Computed values

Within r²SCAN+rVV10, Sr<sub>2</sub>ZnBiN (P2<sub>1</sub>/m) is found to have a rms displacement along one axis at 298 K (Sr) of 0.099 Å, a rms displacement along one axis at 298 K (Zn) of 0.102 Å, a rms displacement along one axis at 298 K (Bi) of 0.098 Å and a rms displacement along one axis at 298 K (N) of 0.106 Å.
Within r²SCAN, YB<sub>2</sub>C<sub>2</sub> (P4/mbm) is found to have a rms displacement along one axis at 298 K (Y) of 0.063 Å, a rms displacement along one axis at 298 K (B) of 0.065 Å and a rms displacement along one axis at 298 K (C) of 0.064 Å.
Sc<sub>3</sub>AlO<sub>6</sub> (R-3) was studied in r²SCAN, where its rms displacement along one axis at 298 K (Sc) equals 0.059 Å, its rms displacement along one axis at 298 K (Al) equals 0.059 Å and its rms displacement along one axis at 298 K (O) equals 0.068 Å.
TiP-type HfAs (P6<sub>3</sub>/mmc) was studied in r²SCAN, where its rms displacement along one axis at 298 K (Hf) equals 0.071 Å and its rms displacement along one axis at 298 K (As) equals 0.067 Å.
Ba<sub>2</sub>ZnS<sub>2</sub>F<sub>2</sub> (P-4m2) was studied in r²SCAN, where its rms displacement along one axis at 298 K (Ba) equals 0.093 Å, its rms displacement along one axis at 298 K (Zn) equals 0.103 Å, its rms displacement along one axis at 298 K (S) equals 0.098 Å and its rms displacement along one axis at 298 K (F) equals 0.108 Å.
Within r²SCAN, RbY(SeO<sub>3</sub>)<sub>2</sub> (Pnma) is found to have a rms displacement along one axis at 298 K (Rb) of 0.134 Å, a rms displacement along one axis at 298 K (Y) of 0.103 Å, a rms displacement along one axis at 298 K (Se) of 0.117 Å and a rms displacement along one axis at 298 K (O) of 0.141 Å.
Within r²SCAN, K3Eu(PO4)2 (P21/m) is found to have a rms displacement along one axis at 298 K (K) of 0.117 Å, a rms displacement along one axis at 298 K (Eu) of 0.081 Å, a rms displacement along one axis at 298 K (P) of 0.079 Å and a rms displacement along one axis at 298 K (O) of 0.114 Å.
CaSeO4 (Cmce) was studied in r²SCAN, where its rms displacement along one axis at 298 K (Ca) equals 0.089 Å, its rms displacement along one axis at 298 K (Se) equals 0.078 Å and its rms displacement along one axis at 298 K (O) equals 0.111 Å.
MgSc<sub>2</sub>O<sub>4</sub> (Fd-3m) was studied in r²SCAN, where its rms displacement along one axis at 298 K (Mg) equals 0.071 Å, its rms displacement along one axis at 298 K (Sc) equals 0.065 Å and its rms displacement along one axis at 298 K (O) equals 0.069 Å.
Within r²SCAN, Pt<sub>2</sub>Sn<sub>3</sub> (P6<sub>3</sub>/mmc) is found to have a rms displacement along one axis at 298 K (Pt) of 0.091 Å and a rms displacement along one axis at 298 K (Sn) of 0.087 Å.
Within r²SCAN+U, orthorhombic lutetium chromite is found to have a rms displacement along one axis at 298 K (Lu) of 0.062 Å, a rms displacement along one axis at 298 K (Cr) of 0.052 Å and a rms displacement along one axis at 298 K (O) of 0.070 Å.
Sc<sub>2</sub>(SeO<sub>3</sub>)(SeO<sub>4</sub>)(TeO<sub>3</sub>) (P2<sub>1</sub>/c) was studied in r²SCAN, where its rms displacement along one axis at 298 K (Sc) equals 0.090 Å, its rms displacement along one axis at 298 K (Te) equals 0.086 Å, its rms displacement along one axis at 298 K (Se) equals 0.091 Å and its rms displacement along one axis at 298 K (O) equals 0.122 Å.
Within r²SCAN, Nd<sub>2</sub>O<sub>3</sub> (neodymia) (Ia-3) is found to have a rms displacement along one axis at 298 K (Nd) of 0.067 Å and a rms displacement along one axis at 298 K (O) of 0.081 Å.
Within r²SCAN, Ti<sub>6</sub>CO<sub>2</sub> (P-31m) is found to have a rms displacement along one axis at 298 K (Ti) of 0.067 Å, a rms displacement along one axis at 298 K (C) of 0.073 Å and a rms displacement along one axis at 298 K (O) of 0.070 Å.
Ba7Ge(BO3)6 (R-3) was studied in r²SCAN, where its rms displacement along one axis at 298 K (Ba) equals 0.100 Å, its rms displacement along one axis at 298 K (Ge) equals 0.073 Å, its rms displacement along one axis at 298 K (B) equals 0.087 Å and its rms displacement along one axis at 298 K (O) equals 0.104 Å.
full-Heusler Ni<sub>2</sub>ZrIn was studied in r²SCAN, where its rms displacement along one axis at 298 K (Ni) equals 0.107 Å, its rms displacement along one axis at 298 K (Zr) equals 0.073 Å and its rms displacement along one axis at 298 K (In) equals 0.078 Å.
Within r²SCAN+rVV10, Ba<sub>4</sub>TiSb<sub>4</sub> (P4<sub>2</sub>/nmc) is found to have a rms displacement along one axis at 298 K (Ba) of 0.123 Å, a rms displacement along one axis at 298 K (Ti) of 0.099 Å and a rms displacement along one axis at 298 K (Sb) of 0.119 Å.